| compound | symmetry | system | method | remark | mean electron effective mass [electron masses] | experiment |
|---|---|---|---|---|---|---|
| ordered Sc0.5Ga0.5N | No. 156 | - | LDA | - | 0.27 | - |
| SiAsH | No. 36 | - | r2SCAN | - | 0.34 | - |
| beryllium zinc sulfide (BeZnS2) | No. 156 | - | PBE | doubtful | 0.25 | - |
| half-Heusler ZrCoSb | F-43m | - | LDA | - | 1.66 | - |
| sodium indium selenide (NaInSe2) | No. 166 | constrained to the NaInS2 lattice | LDA | - | 0.30 | - |
| CaAlSiH | No. 156 | (0001) biaxial strain, ε = -3% | PBEsol | - | 0.35 | - |
| calcium tin iodide (CaSnI4) | No. 11 | - | r2SCAN+rVV10 | - | 0.83 | - |
| CaCl2-type calcium bromide | - | - | TPSS | - | 0.84 | - |
| thallium copper oxide (TlCuO2) | No. 63 | - | r2SCAN | - | 3.02 | - |
| SnGeBi4S8 | - | sheet | PW91 | - | 0.16 | - |
| ordered Ge0.5Si0.5C | No. 187 | under uniaxial strain of -3% in the [1-100] direction, other dimensions fixed | LDA | - | 0.38 | - |
| barium zirconium titanium oxide (Ba3ZrTi2O9) | No. 123 | (100) biaxial strain, ε = +3% | PBEsol | - | 0.65 | - |
| sodium thallium oxide (NaTlO2) | No. 166 | P = 4.5 GPa | LDA | - | 0.23 | - |
| potassium rhodium indium hydride (K2RhInH6) | No. 225 | - | r2SCAN | - | 0.26 | - |
| LiBaAs | P-6m2 | - | r2SCAN | - | 0.20 | - |
| sodium silver bromide (NaAg3Br4) | No. 221 | - | r2SCAN+rVV10 | - | 0.23 | - |
| SrLa2H4O2 | No. 139 | - | r2SCAN | - | 1.76 | - |
| ordered Ta0.5Nb0.5N | No. 25 | (4,4) superlattice | LDA | - | 0.50 | - |
| rock-salt barium telluride | No. 225 | under uniaxial strain of +1.5% in the [110] direction, other dimensions fixed | rSCAN | doubtful | 0.38 | - |
| 3C-silicon carbide | - | [110] axis strained uniaxially by -2.4% | PBEsol | - | 0.29 | unstrained SiC (zincblende, F-43m): electron mass 0.31 m_e |
| In2AlN3 | I-4m2 | - | PBEsol | - | 0.08 | - |
| TlGaSTe | Pm | - | PBE+D4 | - | 0.22 | - |
| AcSI | No. 129 | - | r2SCAN | - | 0.45 | - |
| vacancy-ordered double perovskite rubidium hexachlorozirconate | No. 225 | constrained to the Rb2TiCl6 lattice | PBEsol | doubtful | 1.44 | - |